CdSc2O4 [Fd-3m] / PBE / cell volume V: 745.4 Å³ / number of atoms in the cell: 56 / volume per atom: 13.31 Å³
B33 ZrNi [Cmcm] / r2SCAN / unit cell volume (Z = 4): 132.3 Å³